DFT results

cubic PdScLi$_{2}$ (F$\bar{4}$3m)
functional: DFT (PBE)
unit-cell volume: 270.6 Å³
number of atoms in the cell: 16

monoclinic Mo$_{4}$NbSSe$_{9}$ (Cm)
functional: rVV10
unit-cell volume (30 atoms): 634.5 Å³
volume per atom: 21.15 Å³

cubic perovskite NiSrO$_{3}$
functional: TM
unit-cell volume (5 atoms): 55.30 Å³
volume per atom: 11.06 Å³

orthorhombic TiVO$_{4}$ (Cmmm)
functional: PET-OMat-S (machine-learned potential)
unit-cell volume: 126.1 Å³
number of atoms in the cell: 12